{"formula": "Cu(O2)F", "sg": "C2221", "case": "at 600 K", "xc": "r2SCAN+rVV10", "50% thermal conductivity accumulation frequency [cm^-1]": 81, "90% thermal conductivity accumulation frequency [cm^-1]": 211}
{"formula": "Ni7PdSi8", "sg": "P-1", "case": "neutral Si vacancy, site 2i at 0.21 0.62 0.13, Si-rich", "xc": "r2SCAN meta-GGA", "formation energy before geometry optimization [eV]": 1.55, "change in total magnetic moment [μB]": 0.0}